DFT results

LaRh2PdB (P4/mmm) was studied in r2SCAN meta-GGA, where its average interband ε₂ between 800 and 2500 nm equals 16.